DFT results

B27-TiB
functional: r²SCAN
r.m.s. amplitude of vibration of titanium parallel to the a axis at 298 K: 0.051 angstrom
Ti rms displacement from equilibrium along b, ⟨u_b²⟩^(1/2), at 298 K: 0.052 angstrom
rms vibrational amplitude of titanium in the c direction at 298 K: 0.051 angstrom
r.m.s. amplitude of vibration of boron parallel to the a axis at 298 K: 0.062 angstrom
B rms displacement from equilibrium along b, ⟨u_b²⟩^(1/2), at 298 K: 0.057 angstrom
rms vibrational amplitude of boron in the c direction at 298 K: 0.065 angstrom